DFT results

| compound | space group | functional | unit cell volume (14 atoms) [Å³] | volume per atom [Å³] |
|---|---|---|---|---|
| TbTi2Ga4 | I4/mmm | DFT (r2SCAN) | 247.8 | 17.70 |